Computed values

## CaB2C6 (Fmm2)
DFT-r2SCAN results
ρ: 2.17 g cm⁻³
decomposition energy (negative if stable): 42 meV/atom
cohesive energy of the solid: 6.89 eV atom⁻¹

## Au7In2Ga2 (C2/m)
DFT-r2SCAN results
remark: doubtful: it relaxed to a cell whose proportions differ from the given one's by over 8%
density of states within about 0.4 eV of the Fermi energy: 0.247 states/eV per atom
Hill-averaged shear modulus G$_H$: 22.68 GPa
E$_{Hill}$: 62.85 GPa
ν$_{VRH}$: 0.386
longitudinal acoustic velocity (polycrystalline average): 3.040 km s⁻¹
v$_t$ (polycrystal): 1.310 km s⁻¹

## Gd3MnAlS7 (P63)
DFT-r2SCAN results
mean Bader atomic volume of gadolinium: 16.7 Å3
mean Bader atomic volume of manganese: 10.7 Å3
mean Bader atomic volume of aluminum: 4.9 Å3
mean Bader atomic volume of sulfur: 26.9 Å3

## orthorhombic Sc$_5$Fe$_2$In$_4$ (#55)
DFT-r2SCAN results
volume: 20.3 Å³/atom

## tetragonal Ba$_2$LaAg$_3$O$_6$ (#123)
DFT-r2SCAN results
unscreened Drude ħω_p: 3.14 eV
minimum unscreened ħω_p over polarizations: 0.31 eV
energy of the lowest plasmon mode: 1.80 eV
interband transition threshold: 1.32 eV
width of the transparent region above the plasmon frequency: 0.00 eV
solar absorptance α$_s$ (opaque): 70 %

## monoclinic Cs$_3$KAu$_2$AsP (#6), biaxially strained by -1% in the (001) plane
DFT-r2SCAN results
lowest q = 0 optical phonon frequency ν$_{opt}$ (minus sign if imaginary): 35.45 cm^-1

## CaSeO3 (Pnma)
DFT-r2SCAN results
mean force-constant self-term for Ca: 118 N/m
mean force-constant self-term for Se: 555 N/m
mean force-constant self-term for O: 210 N/m

## monoclinic NbFe$_2$Co$_8$ (#12)
DFT-PBEsol results
net magnetic moment μ: 1.28 μB per atom

## monoclinic CuAl$_5$Se$_8$ (#5), 300 K
DFT-r2SCAN results
lattice thermal conductivity (k$_L$): 6.2 W m-1 K-1
lattice thermal conductivity without isotope scattering: 6.3 W m-1 K-1
κ$_L$ at 100 nm grain size: 2.9 W m-1 K-1
thermal diffusivity α (lattice only): 3.9 mm²/s
C$_V$/V: 1.57 MJ/(m³ K)
heat-capacity-weighted anharmonic linewidth (% of frequency): 1.0

## orthorhombic Gd$_2$TiO$_5$
DFT-r2SCAN results
energy above the hull (EAH): 46 meV/atom
cohesive energy of the solid: 6.99 eV atom⁻¹
ρ: 6.85 g cm⁻³

## orthorhombic Al$_5$Mo$_7$N$_{14}$ (#63), (201)-oriented surface
DFT-PBEsol results
surface energy σ: 2.51 J m⁻²

## rhombohedral SnCd$_4$Te$_5$ (#160)
DFT-HSE06 results
theoretical min. direct gap: 1.541 eV